{"compound": "Ni3Au3Ga2", "space_group": "Pmmm", "method": "r2SCAN+rVV10", "unit cell volume [Å³]": 110.1, "number of atoms in the cell": 8}